DFT results

* Cd2GeSiP4 in I-4, Cd vacancy, site 2c at 0 0.5 0.25: r2SCAN with HSE06 band edges (remark: further charges may be stable) E_ZPL (electron capture, initial charge +2) 1.49 eV, relaxation energy E_rel (electron capture, initial charge +2) 0.32 eV, average phonon energy ⟨ħω⟩ for electron trapping at a defect of charge +2 23 meV, lower-bound estimate of the Huang–Rhys parameter S for electron trapping in charge state +2 13.7, classical activation energy for non-radiative electron capture by a centre of charge +2 1.09 eV, PL peak position for radiative electron capture by the +2 charge state 1.18 eV